r2SCAN meta-GGA run on MgPd4Zn5 [P4/mmm] finished: colour CIELAB (L*) = 86, colour CIELAB (a*) = -1, colour CIELAB (b*) = 12, colour CIELAB (C*) = 12
r2SCAN+U and HSE06 run on VO₄Se [P2₁/c] finished: static dielectric constant = 8.6